First-principles data

orthorhombic Br7CsIn2Sn2 in Imm2, no. 44; r2SCAN+rVV10; occupation n_5p per Cs atom: 6.0; occupied Cs 5p band center relative to the valence band maximum: -8.33 eV; occupation n_5s per In atom: 1.8; occupied In 5s band center relative to the valence band maximum: -3.13 eV; occupation n_5p per In atom: 0.9; occupation n_5s per Sn atom: 1.8
orthorhombic GaPdPt3 in Cmcm, no. 63; r²SCAN; occupation n_4d per Pd atom: 9.2; band center ε_4d − EF of occupied Pd states: -3.07 eV; occupation n_5d per Pt atom: 9.0; band center ε_5d − EF of occupied Pt states: -3.29 eV; occupation n_4s per Ga atom: 1.2; band center ε_4s − EF of occupied Ga states: -7.45 eV
C6H10CoN2O8 in C2/c; r2SCAN+U+rVV10; occupation n_2p per N atom: 3.3; occupied N 2p band center relative to the valence band maximum: -4.74 eV; occupation n_1s per H atom: 0.4; occupied H 1s band center relative to the valence band maximum: -7.09 eV; occupation n_3d per Co atom: 7.2; occupied Co 3d band center relative to the valence band maximum: -2.24 eV
La2Bi2Ti3O12 in Fmm2; r²SCAN; occupation n_5d per La atom: 1.1; occupied La 5d band center relative to the valence band maximum: -2.71 eV; occupation n_4f per La atom: 0.2; occupied La 4f band center relative to the valence band maximum: -1.65 eV; occupation n_6s per Bi atom: 1.8; occupied Bi 6s band center relative to the valence band maximum: -8.06 eV
tetragonal SnZn2Zr in P4/mmm, no. 123; r²SCAN; occupation n_4d per Zr atom: 3.8; band center ε_4d − EF of occupied Zr states: -2.38 eV; occupation n_3d per Zn atom: 10; band center ε_3d − EF of occupied Zn states: -7.79 eV; occupation n_5s per Sn atom: 1.5; band center ε_5s − EF of occupied Sn states: -8.48 eV
trigonal IO6PtTl in P312, no. 149; r²SCAN; occupation n_5p per I atom: 1.6; occupied I 5p band center relative to the valence band maximum: -6.81 eV; occupation n_2p per O atom: 4.8; occupied O 2p band center relative to the valence band maximum: -3.37 eV
Zr2Ni3Si4 in Cmce; r²SCAN; occupation n_4d per Zr atom: 3.3; band center ε_4d − EF of occupied Zr states: -2.86 eV; occupation n_3d per Ni atom: 8.9; band center ε_3d − EF of occupied Ni states: -2.77 eV; occupation n_3p per Si atom: 2.9; band center ε_3p − EF of occupied Si states: -4.34 eV
tetragonal Al2Ni9W in P4/mmm, no. 123; r²SCAN; occupation n_5d per W atom: 5.0; band center ε_5d − EF of occupied W states: -4.22 eV; occupation n_3d per Ni atom: 8.9; band center ε_3d − EF of occupied Ni states: -2.27 eV; occupation n_3p per Al atom: 2.4; band center ε_3p − EF of occupied Al states: -4.40 eV